NiFe2SiO6 (P-1) by r²SCAN+U => density 4.65 g/cm³
a-Te₅₁Ge₂₅As₂₄ by r²SCAN+rVV10 (remark: a learned potential made the glass) => density 5.27 g/cm³
orthorhombic CaTiO₃ by DFT-r2SCAN => density 4.05 g/cm³, energy above competing phases -32 meV/atom, cohesive energy 6.51 eV/atom; vs observed: density 4 g/cm³
Ca2ScIrO6 (P21/c) by DFT-r2SCAN => density 5.78 g/cm³
PrCo₄B₄ (P4₂/n, tetragonal) by DFT-r2SCAN => density 7.41 g/cm³
a-Si₀.₅₂Al₀.₄₈O₁.₃₇N₀.₂₆ by r²SCAN+rVV10 (remark: a learned potential made the glass) => density 2.801 g/cm³, Young's modulus 123.143 GPa, mean coordination of the cations 4.178, mean bond length 1.735 Å, formation energy -2.701 eV/atom
Y6FeSb2 (P-62m) by r²SCAN+rVV10 => density 5.65 g/cm³, energy above competing phases 24 meV/atom, cohesive energy 4.71 eV/atom, states at Fermi level 0.64 per eV per atom
GaNbO₃ (Cm, monoclinic) by DFT-r2SCAN => density 5.29 g/cm³, energy above competing phases 30 meV/atom, cohesive energy 5.91 eV/atom
HfW₆O₁₂ (R-3, rhombohedral) by DFT-r2SCAN => density 10.37 g/cm³, energy above competing phases 126 meV/atom, cohesive energy 6.78 eV/atom
Zn2Sn2SbP3 (C2) by r²SCAN+rVV10 => density 4.98 g/cm³, energy above competing phases 32 meV/atom, cohesive energy 3.14 eV/atom
CaIn (I4/mmm, tetragonal) by DFT-r2SCAN => density 4.57 g/cm³, energy above competing phases -46 meV/atom, cohesive energy 2.83 eV/atom, states at Fermi level 0.40 per eV per atom
InAl₃Sb₂As₂ (R3m, rhombohedral) by DFT-r2SCAN => density 4.459 g/cm³, mean distance to the nearest neighbour 2.567 Å, lattice constant a 4.253 Å, lattice constant c 42.02 Å, mean distance from the Sb site to its 4 nearest neighbours 2.677 Å
CoC₄ (P-3m1, trigonal) by r²SCAN+rVV10 => density 3.97 g/cm³, energy above competing phases 39 meV/atom, cohesive energy 7.13 eV/atom
a-HfO₂-ZrO₂-La₂O₃ (molar ratio 44.6:41.1:14.3) by r²SCAN+rVV10 (remark: a learned potential made the glass) => density 7.23 g/cm³
CsFe3W2O11 (P321) by r²SCAN+U => density 5.01 g/cm³, energy above competing phases 161 meV/atom
W₇Ge (I4/mmm, tetragonal) by DFT-PBEsol => density 18.24 g/cm³, mean distance to the nearest neighbour 2.705 Å, lattice constant a 4.445 Å, lattice constant c 12.53 Å, mean distance from the W site to its first shell of neighbours 2.844 Å